Calculated properties

## Ag4Mo5O17 (space group P-1)
HSE06 hybrid DFT results
unit-cell volume (Z = 2): 777.9 Å³
volume per atom: 14.96 Å³

## Sc2CdN (space group P63/mmc)
r2SCAN meta-GGA results
unit-cell volume: 136.1 Å³
number of formula units Z: 2
volume per atom: 17.01 Å³